Simulation summary

r2SCAN+U shifted to the HSE06 gap gives Ca₂TiMoO₆ (P2₁/c) a n∞ of 2.44, an optical permittivity ε_opt of 5.98, a n(589 nm) of 2.53, a Δn(λ → ∞) of 0.099, a birefringence at 589 nm of 0.424 and a photon energy at which the direct absorption coefficient reaches 1 μm⁻¹ of 1.59 eV.
r2SCAN shifted to the HSE06 gap gives TlBrO4 (Pnma) a n∞ of 1.84, an optical permittivity ε_opt of 3.38, a n(589 nm) of 1.87, a Δn(λ → ∞) of 0.030, a birefringence at 589 nm of 0.034 and an Abbe value of 33.